Computed values

trigonal KLaPuBr6 in P-31c, #163 was studied in r2SCAN+U, where its hull distance equals 25 meV/atom and its theoretical density equals 4.16 g/cm3. Zr5Fe4Au in P4/mmm was studied in DFT (r2SCAN), where its V/N equals 17.4 Å^3/atom. Within r2SCAN+rVV10, monoclinic Rb2Au2Se3 in C2/c, #15 is found to have a main component Vzz of the EFG tensor at Rb of 1.31 ×10²¹ V/m², an asymmetry parameter η of the Rb EFG tensor of 0.35, a size of the Rb NMR quadrupolar coupling CQ of 4.23 MHz and a highest pure quadrupole resonance frequency of rubidium of 2.16 MHz. I-42d ZnGeAs2(100) on I-42d ZnSiAs2(100), fit 3 was studied in r2SCAN+rVV10 with dielectric-dependent hybrid r2SCAN band edges (remark: not checked against measurements), where its valence band offset ΔEv (positive if lower in ZnSiAs2) equals 0.27 eV and its conduction band offset ΔEc (positive if lower in ZnSiAs2) equals -0.53 eV. tetragonal Ti2NbZnN in P4/mmm, #123 was studied in DFT (r2SCAN), where its second-order elastic constant C11 equals 349 GPa, its second-order elastic constant C12 equals 123 GPa, its second-order elastic constant C13 equals 96.2 GPa, its second-order elastic constant C33 equals 347 GPa, its second-order elastic constant C44 equals 34.2 GPa and its second-order elastic constant C66 equals 120 GPa. Within HSEsol, rhombohedral Ti3CoPt2Ge3 in R32, #155 (remark: doubtful: a missing or small moment may come from starting with too little spin, or none) is found to have a formation energy referenced to the P-6m2 phases of TiPtGe and TiCoGe of 12.63 meV/atom. Within r2SCAN+SOC, holes in the valence band of rhombohedral SiAsTe3 in R-3, #148 (remark: The undoped crystal's own electrons and holes change the coefficient by 10 μV/K or more up to 10¹⁸ per cm³ at 600 K and up to 10¹⁹ at 900 K, and the second set's often at heavier doping and lower temperature too. Those values hang on the gap, and on giving electrons and holes the same relaxation time. r2SCAN usually makes a gap too narrow. HSE06 gives these bands a gap of 0.89 eV) is found to have a thermoelectric power (TEP) at 900 K with doping of 1e+18 per cubic centimetre of 72 μV/K, a thermoelectric power (TEP) at 900 K with doping of 1e+19 per cubic centimetre of 417 μV/K, a thermoelectric power (TEP) at 900 K with doping of 1e+20 per cubic centimetre of 262 μV/K and a thermoelectric power (TEP) at 900 K with doping of 1e+21 per cubic centimetre of 84 μV/K. Within r2SCAN+U, triclinic CoVO3 in P-1, #2 (at a temperature of 300 K) is found to have a κL along a of 11 W/m-K, a phonon thermal conductivity along b of 9.9 W/m-K and a lattice thermal conductivity along the c axis of 9.3 W/m-K. Within hybrid DFT (HSE06), tetragonal NiAu3 in P4/mmm, #123 (-4.5% biaxial (001) strain at constant perpendicular cell length) is found to have a lowest zone-center optical phonon frequency (negative if imaginary) of 93.06 cm⁻¹. Within hybrid DFT (HSE06), the (010) surface plane of monoclinic BiAs3Se6 in P2_1/m, #11 (thickness t = 7.7 Å) is found to have a VBM depth below vacuum of 5.65 eV. Within hybrid DFT (HSE06), trigonal ZrNbAlC in P-3m1, #164 is found to have a formation energy of -0.72 eV/atom. hexagonal La5Sb3 in P6_3/mcm, #193 was studied in r2SCAN+rVV10, where its 5p orbital population per Sb atom (occupied states) equals 3.6 and its DOS-weighted average of E − EF over occupied Sb 5p states equals -2.58 eV.